Calculated properties

At the HSE06+D3 level, hexagonal LiIO3 (P6_3) (remark: of the electrons alone, at long wavelengths) shows a real part of the refractive index of 1.85 and a birefringence of 0.129. In experiments on it, the refractive index is 1.883 (hexagonal, at 633 nm) and the size of the birefringence is 0.1406 (α, single crystal, at 1060 nm).